Calculated properties

We ran r2SCAN meta-GGA on the As 3d core level of CuAu-ordered Ga₀.₅Al₀.₅As (P-4m2) (reference: arsenic, in space group 166) and found that its core-level-to-VBM binding energy difference is 40.15 eV, its core-electron binding energy shift (ΔCEBE) is -1.55 eV, its initial-state contribution to the core-level shift is -1.97 eV and its screening correction to the initial-state core-level shift is 0.42 eV.
When the Nb 3d5/2 core level of Sr₂Nb₂O₇ (Cmcm) is calculated with HSE06 hybrid DFT, the core-level-to-VBM binding energy difference is 203.19 eV.
We ran r2SCAN meta-GGA on the As 3d core level of CuAu-ordered Ga2SbAs (P-4m2) (reference: arsenic, in space group 166) and found that its core-level-to-VBM binding energy difference is 40.80 eV, its core-electron binding energy shift (ΔCEBE) is -0.90 eV, its initial-state contribution to the core-level shift is -1.05 eV and its screening correction to the initial-state core-level shift is 0.15 eV.
We ran r2SCAN meta-GGA on the Nb 3d core level of fergusonite LaNbO₄ (C2/c) (reference: niobium, in space group 229) and found that its core-level-to-VBM binding energy difference is 204.29 eV, its core-electron binding energy shift (ΔCEBE) is 1.99 eV, its initial-state contribution to the core-level shift is 0.02 eV and its screening correction to the initial-state core-level shift is 1.97 eV.